When orthorhombic Bi7Sm3 (space group Immm) is calculated with isotropic Eliashberg theory in r2SCAN, the Tc obtained from the isotropic Eliashberg equations with the r²SCAN functional is 2.6 K.